| compound | symmetry | system | functional | calculated VBM–CBM gap [eV] |
|---|---|---|---|---|
| LiTlTe₂ | No. 122 | - | DFT-r2SCAN | 1.00 |
| Ag23Hg(AsO4)7(SO4) | C2 | - | DFT-HSE06 | 1.33 |
| Zr3NbGa2C2 | P3m1 | (11-20) surface, 6.5 Å film | DFT-HSE06 | 0.00 |
| ZrNi2Si2 | I4/mmm | +2% biaxial strain in the (001) plane | DFT-PBEsol | 0.00 |